C4 Ta2 V3(31-2) surface (space group No. 12); DFT-r2SCAN; surface energy 1.75 J/m2
NbRhGe (space group Pnma), (100) surface, ending in Nb over Rh; DFT-r2SCAN; surface energy 2.69 J/m2